Within r2SCAN+U, WZrBa2O6 [I4/mmm] is found to have an O 2p electron count per atom (filled states) of 5.0 and a mean energy of the filled oxygen 2p states measured from the valence band edge of -4.07 eV.
In2CdRbCl5 [I4/mcm] was studied in r2SCAN+rVV10, where its In 5p electron count per atom (filled states) equals 0.9, its Cl 3p electron count per atom (filled states) equals 5.6 and its mean energy of the filled chlorine 3p states measured from the valence band edge equals -3.19 eV.
Cu2IrLa8 [C2/m] was studied in DFT-r2SCAN, where its Cu 3d electron count per atom (filled states) equals 9.6 and its barycentre of the filled part of the Cu 3d band referenced to the Fermi energy equals -3.17 eV.
PtNiMn2N [P4/mmm] was studied in DFT-r2SCAN, where its N 2p electron count per atom (filled states) equals 4.4 and its barycentre of the filled part of the N 2p band referenced to the Fermi energy equals -6.09 eV.
Pb3Zn3PoO6(PO4)2 [P321] was studied in DFT-r2SCAN, where its P 3p electron count per atom (filled states) equals 1.0, its mean energy of the filled phosphorus 3p states measured from the valence band edge equals -4.98 eV, its Po 6p electron count per atom (filled states) equals 1.3, its mean energy of the filled polonium 6p states measured from the valence band edge equals -4.60 eV, its O 2p electron count per atom (filled states) equals 5.1 and its mean energy of the filled oxygen 2p states measured from the valence band edge equals -2.51 eV.
BiSr [C2/m] was studied in r2SCAN+rVV10, where its Bi 6s electron count per atom (filled states) equals 1.8, its barycentre of the filled part of the Bi 6s band referenced to the Fermi energy equals -10.54 eV, its Bi 6p electron count per atom (filled states) equals 4.3 and its barycentre of the filled part of the Bi 6p band referenced to the Fermi energy equals -1.95 eV.
PbCd3C4O12 [R32] was studied in DFT-r2SCAN, where its C 2p electron count per atom (filled states) equals 1.4, its mean energy of the filled carbon 2p states measured from the valence band edge equals -6.45 eV, its O 2p electron count per atom (filled states) equals 4.9 and its mean energy of the filled oxygen 2p states measured from the valence band edge equals -3.70 eV.
Within DFT-r2SCAN, RuSi64 [P-43m] is found to have a Ru 4d electron count per atom (filled states) of 7.6, a mean energy of the filled ruthenium 4d states measured from the valence band edge of -2.67 eV, a Si 3p electron count per atom (filled states) of 2.8 and a mean energy of the filled silicon 3p states measured from the valence band edge of -3.88 eV.
C2H9FeNO7P2 [P-1] was studied in r2SCAN+U+rVV10, where its N 2p electron count per atom (filled states) equals 4.2, its mean energy of the filled nitrogen 2p states measured from the valence band edge equals -8.57 eV, its H 1s electron count per atom (filled states) equals 0.5, its mean energy of the filled hydrogen 1s states measured from the valence band edge equals -7.55 eV, its Fe 3d electron count per atom (filled states) equals 6.2 and its mean energy of the filled iron 3d states measured from the valence band edge equals -3.27 eV.
Within DFT-r2SCAN, Tl2CuAsO4 [P21] is found to have an As 4s electron count per atom (filled states) of 0.6, a mean energy of the filled arsenic 4s states measured from the valence band edge of -9.58 eV, an As 4p electron count per atom (filled states) of 1.2, a mean energy of the filled arsenic 4p states measured from the valence band edge of -6.10 eV, an O 2p electron count per atom (filled states) of 4.9 and a mean energy of the filled oxygen 2p states measured from the valence band edge of -3.93 eV.
Within DFT-r2SCAN, CsK2IrO4 [I4/mmm] is found to have an O 2p electron count per atom (filled states) of 4.9 and a mean energy of the filled oxygen 2p states measured from the valence band edge of -2.79 eV.
Th2YRb3Te6 [C2/m] was studied in r2SCAN+rVV10, where its Te 5s electron count per atom (filled states) equals 1.7, its barycentre of the filled part of the Te 5s band referenced to the Fermi energy equals -11.87 eV, its Te 5p electron count per atom (filled states) equals 4.7 and its barycentre of the filled part of the Te 5p band referenced to the Fermi energy equals -3.55 eV.
Within r2SCAN+rVV10, K6BrCl5 [C2/m] is found to have a K 3p electron count per atom (filled states) of 6.0, a mean energy of the filled potassium 3p states measured from the valence band edge of -11.03 eV, a Br 4p electron count per atom (filled states) of 5.8, a mean energy of the filled bromine 4p states measured from the valence band edge of -0.20 eV, a Cl 3p electron count per atom (filled states) of 5.8 and a mean energy of the filled chlorine 3p states measured from the valence band edge of -0.64 eV.
RhCoP [Pnma] was studied in DFT-r2SCAN, where its Co 3d electron count per atom (filled states) equals 7.9, its barycentre of the filled part of the Co 3d band referenced to the Fermi energy equals -2.35 eV, its Rh 4d electron count per atom (filled states) equals 8.2, its barycentre of the filled part of the Rh 4d band referenced to the Fermi energy equals -3.14 eV, its P 3p electron count per atom (filled states) equals 3.5 and its barycentre of the filled part of the P 3p band referenced to the Fermi energy equals -6.03 eV.
Within r2SCAN+rVV10, Ti5MnTe10 [P-1] is found to have a Te 5p electron count per atom (filled states) of 4.4 and a barycentre of the filled part of the Te 5p band referenced to the Fermi energy of -3.09 eV.
Within r2SCAN+rVV10, GeSe [R-3m] is found to have a Ge 4s electron count per atom (filled states) of 1.6, a mean energy of the filled germanium 4s states measured from the valence band edge of -8.63 eV, a Ge 4p electron count per atom (filled states) of 2.2, a Se 4p electron count per atom (filled states) of 4.3 and a mean energy of the filled selenium 4p states measured from the valence band edge of -4.20 eV.
Within r2SCAN+rVV10, Cu2Mn2Sr3Sb4 [P-3m1] is found to have a Mn 3d electron count per atom (filled states) of 5.4, a mean energy of the filled manganese 3d states measured from the valence band edge of -3.99 eV, a Cu 3d electron count per atom (filled states) of 9.8, a mean energy of the filled copper 3d states measured from the valence band edge of -3.28 eV, a Sb 5s electron count per atom (filled states) of 1.7 and a mean energy of the filled antimony 5s states measured from the valence band edge of -9.93 eV.
Within DFT-r2SCAN, Pt2Rh3Ru4 [C2/m] is found to have a Ru 4d electron count per atom (filled states) of 7.1, a barycentre of the filled part of the Ru 4d band referenced to the Fermi energy of -3.13 eV, a Rh 4d electron count per atom (filled states) of 8.1, a barycentre of the filled part of the Rh 4d band referenced to the Fermi energy of -3.19 eV, a Pt 5d electron count per atom (filled states) of 8.8 and a barycentre of the filled part of the Pt 5d band referenced to the Fermi energy of -4.13 eV.
Within DFT-r2SCAN, LaN2 [C2/c] is found to have a La 5d electron count per atom (filled states) of 1.6, a barycentre of the filled part of the La 5d band referenced to the Fermi energy of -4.01 eV, a La 4f electron count per atom (filled states) of 0.3, a barycentre of the filled part of the La 4f band referenced to the Fermi energy of -2.08 eV, a N 2p electron count per atom (filled states) of 3.4 and a barycentre of the filled part of the N 2p band referenced to the Fermi energy of -5.32 eV.
Within r2SCAN+rVV10, PdLa4Se3 [P2/c] is found to have a La 5d electron count per atom (filled states) of 2.1, a barycentre of the filled part of the La 5d band referenced to the Fermi energy of -2.74 eV, a La 4f electron count per atom (filled states) of 0.2, a barycentre of the filled part of the La 4f band referenced to the Fermi energy of -2.63 eV, a Pd 4d electron count per atom (filled states) of 9.2 and a barycentre of the filled part of the Pd 4d band referenced to the Fermi energy of -3.46 eV.
Within DFT-r2SCAN, Am2O6S [C2/c] is found to have an O 2p electron count per atom (filled states) of 4.8 and a barycentre of the filled part of the O 2p band referenced to the Fermi energy of -4.95 eV.
Within DFT-r2SCAN, Cu2Mo3Se4 [P-1] is found to have a Cu 3d electron count per atom (filled states) of 9.7, a barycentre of the filled part of the Cu 3d band referenced to the Fermi energy of -2.24 eV, a Mo 4d electron count per atom (filled states) of 5.2, a barycentre of the filled part of the Mo 4d band referenced to the Fermi energy of -2.33 eV, a Se 4p electron count per atom (filled states) of 4.5 and a barycentre of the filled part of the Se 4p band referenced to the Fermi energy of -3.46 eV.
LiEu4Ti3O12 [P-1] was studied in DFT-r2SCAN, where its O 2p electron count per atom (filled states) equals 4.9 and its barycentre of the filled part of the O 2p band referenced to the Fermi energy equals -3.39 eV.
Within DFT-r2SCAN, InZnPd2Sc4 [R-3m] is found to have an In 5s electron count per atom (filled states) of 1.3, a barycentre of the filled part of the In 5s band referenced to the Fermi energy of -6.06 eV, an In 5p electron count per atom (filled states) of 2.8 and a barycentre of the filled part of the In 5p band referenced to the Fermi energy of -2.34 eV.
Within DFT-r2SCAN, Al4Zn3AgY2 [P-4m2] is found to have an Al 3p electron count per atom (filled states) of 2.8 and a barycentre of the filled part of the Al 3p band referenced to the Fermi energy of -2.99 eV.
Within DFT-r2SCAN, AgLiKPS4 [I-4] is found to have a K 3p electron count per atom (filled states) of 6.0, a mean energy of the filled potassium 3p states measured from the valence band edge of -13.26 eV, an Ag 4d electron count per atom (filled states) of 9.9, a mean energy of the filled silver 4d states measured from the valence band edge of -3.15 eV, a P 3p electron count per atom (filled states) of 2.8 and a S 3p electron count per atom (filled states) of 4.8.
C12H8N2O4S3 [P2_12_12] was studied in r2SCAN+rVV10, where its C 2p electron count per atom (filled states) equals 2.7, its mean energy of the filled carbon 2p states measured from the valence band edge equals -4.69 eV, its H 1s electron count per atom (filled states) equals 0.7, its mean energy of the filled hydrogen 1s states measured from the valence band edge equals -5.59 eV, its O 2p electron count per atom (filled states) equals 4.4 and its mean energy of the filled oxygen 2p states measured from the valence band edge equals -3.75 eV.
BeCaO2 [P3_121] was studied in DFT-r2SCAN, where its O 2p electron count per atom (filled states) equals 5.2 and its mean energy of the filled oxygen 2p states measured from the valence band edge equals -1.77 eV.
Within DFT-r2SCAN, RbGaO2 [Pbca] is found to have a Rb 4p electron count per atom (filled states) of 5.9, a mean energy of the filled rubidium 4p states measured from the valence band edge of -9.19 eV, a Ga 4s electron count per atom (filled states) of 0.5, a mean energy of the filled gallium 4s states measured from the valence band edge of -5.07 eV, a Ga 4p electron count per atom (filled states) of 0.9 and a mean energy of the filled gallium 4p states measured from the valence band edge of -2.89 eV.
La4SrTe6 [Cmcm] was studied in r2SCAN+rVV10, where its La 5d electron count per atom (filled states) equals 2.0, its La 4f electron count per atom (filled states) equals 0.2, its barycentre of the filled part of the La 4f band referenced to the Fermi energy equals -2.33 eV, its Te 5s electron count per atom (filled states) equals 1.7, its barycentre of the filled part of the Te 5s band referenced to the Fermi energy equals -11.60 eV and its Te 5p electron count per atom (filled states) equals 4.6.
GaRhCaGe2 [I-4m2] was studied in DFT-r2SCAN, where its Rh 4d electron count per atom (filled states) equals 8.5, its barycentre of the filled part of the Rh 4d band referenced to the Fermi energy equals -2.46 eV, its Ga 4s electron count per atom (filled states) equals 1.0, its barycentre of the filled part of the Ga 4s band referenced to the Fermi energy equals -7.86 eV, its Ga 4p electron count per atom (filled states) equals 2.2 and its barycentre of the filled part of the Ga 4p band referenced to the Fermi energy equals -4.61 eV.
Ca2Mg12In7 [P-3] was studied in DFT-r2SCAN, where its In 5s electron count per atom (filled states) equals 1.6, its barycentre of the filled part of the In 5s band referenced to the Fermi energy equals -5.72 eV, its In 5p electron count per atom (filled states) equals 3.6 and its barycentre of the filled part of the In 5p band referenced to the Fermi energy equals -2.21 eV.